Calculated properties

an index that was given by hand gives ReWB4 [P-6m2] (gap: HSE06) (remark: with an index that was given by hand) a mask-induced best-focus difference between two pitches of 6.1 nm, a layer thickness d (OD = 3, λ = 193 nm) of 34 nm, a contrast for dense lines and spaces on the mask of 92.7 %, an index of refraction of the film at 193 nm of 2.24 and a film extinction coefficient at 193 nm of 3.00.
r2SCAN+rVV10 predicts that InKH [R-3m] has a solar absorptance αs (opaque) of 65 %, a light transmittance τv of a 10 nm layer of 40 %, a spectral width of the indefinite-permittivity range of 0.00 eV and an average interband ε₂ between 800 and 2500 nm of 7.0.